Computed values

Crystal & Space group & System & Theory & Remark & Result \\
\hline
LiSm$_2$Ni$_2$ & P4/mbm & (110) surface & RPBE & relaxed again to a volume 9% larger than its try's & ΔE_N (RPBE) -0.98 eV \\
KCoO$_2$ & P4/nmm & - & r2SCAN+U & - & 298 K rms displacement ⟨u_c²⟩^(1/2) of potassium atoms 0.126 angstrom; rms thermal displacement of K atoms normal to the c axis at 298 K 0.112 angstrom; 298 K rms displacement ⟨u_c²⟩^(1/2) of cobalt atoms 0.082 angstrom; rms thermal displacement of Co atoms normal to the c axis at 298 K 0.078 angstrom; 298 K rms displacement ⟨u_c²⟩^(1/2) of oxygen atoms 0.103 angstrom; rms thermal displacement of O atoms normal to the c axis at 298 K 0.099 angstrom \\
SrCaSn & F$\bar{4}$3m & - & HSE06 & - & theoretical E$_{gap}$ 1.04 eV \\
Gd$_2$SCl$_4$ & C2/c & - & r2SCAN & - & energy above the convex hull 2 meV atom⁻¹; cohesive energy E$_c$ 4.86 eV per atom; theoretical density 4.85 g/cm3 \\
Zn$_2$CdHg$_2$Se$_2$Te$_3$ & P1 & ordered, space group Cm, 46% unlike pairs & r2SCAN0 & - & theoretical E$_{gap}$ 1.76 eV \\
Zr4CuGe & P4/mcc & - & phonons alone in r2SCAN, at 300 K & - & electron mean free path λ at room temperature (r2SCAN) 1.8 nm \\
C$_8$H$_6$CuN$_3$ & P2$_1$/c & - & r2SCAN+rVV10 & - & in-plane effective electron mass m*$_e$,∥ 3.8 m0; density-of-states mass of conduction electrons 3.4 m0; effective conduction band density of states (300 K) 1.6e+20 cm^-3; energy distance from the lowest conduction band to the next 0.03 eV; hole eff. mass 6.2 m0; m$_h$* (∥ layers) 4.3 m0 \\
FrAu$_3$SeS & Cm & - & r2SCAN & - & average volume per atom 31.6 Å³/atom \\